compound & symmetry & case & theory & remark & result \\
\hline
tetragonal Ti2Ru2Co2ZnAl & P-4m2, #115 & - & GGA-PBEsol & - & lowest q = 0 optical phonon frequency ν_opt (minus sign if imaginary) 125.2 cm-1 \\
orthorhombic ScRh3Ga2 & Cmmm, #65 & (151)-oriented surface & r²SCAN & - & γ_surf 1.75 J m⁻² \\
tetragonal LaLu2Zn & P4mm, #99 & - & PET-OMat-S (machine-learned potential) & - & formation energy per atom -0.13 eV atom⁻¹ \\
BaCaO2 & Pnma & N on O's site, site 4c at 0.22 0.25 0.48 & r2SCAN with HSE06 band edges & - & photoluminescence linewidth at room temperature for recombination of a valence-band hole with the defect in charge state -1 0.51 eV \\
orthorhombic BaZr5N7 & Cmcm, #63 & - & r²SCAN & - & Ba 5p orbital occupancy per atom 5.9; barycentre of the filled part of the Ba 5p band referenced to the Fermi energy -12.93 eV; Zr 4d orbital occupancy per atom 2.1; barycentre of the filled part of the Zr 4d band referenced to the Fermi energy -4.48 eV; N 2p orbital occupancy per atom 4.2; barycentre of the filled part of the N 2p band referenced to the Fermi energy -4.09 eV \\
K3NbSe4 & Pnma & F on Se's site, site 8d at 0.17 0.57 0.95 & r2SCAN+rVV10 with HSE06 band edges & further charges may be stable & no-phonon line energy for hole trapping by the defect in charge state 0 1.61 eV; E_rel (h⁺ capture at q = 0) 0.47 eV; mean phonon energy ħω for hole capture at q = 0 29 meV; lower limit of the Huang-Rhys parameter for hole capture at q = 0 16.6; classical energy barrier for hole capture by multiphonon emission at charge 0 0.68 eV; Eem (radiative h⁺ capture, initial charge 0) 1.14 eV \\
monoclinic WMo35N19 & Cm, #8 & neutral vacant N site, in the nitrogen-rich limit & r²SCAN & - & formation energy 0.33 eV \\
tetragonal La3Ni2N3P2 & I4/mmm, #139 & - & r2SCAN+rVV10 & - & computed electronic band gap 0.00 eV \\
Mn2Pt2O7 & Fd-3m & - & r2SCAN+U & - & partial DOS of Mn 3d states at EF per eV and Mn atom 0.20; partial DOS of Pt 5d states at EF per eV and Pt atom 0.31; partial DOS of O 2p states at EF per eV and O atom 0.24 \\
Ti2ON2 & P1 & - & r²SCAN & - & convex hull distance ΔE_hull 66 meV/atom; atomisation energy per atom 6.48 eV atom⁻¹; ρ 4.43 g/cm3 \\
triclinic BaBiVO5 & P-1, #2 & holes in the valence band & r2SCAN + SOC & - & thermopower S with 1e+18 carriers/cm³ at 600 K 716 μV/K; thermopower S with 1e+19 carriers/cm³ at 600 K 518 μV/K; thermopower S with 1e+20 carriers/cm³ at 600 K 321 μV/K; thermopower S with 1e+21 carriers/cm³ at 600 K 133 μV/K \\
monoclinic CaCo2Si4O12 & C2, #5 & - & r2SCAN+U & - & TCW -79 K \\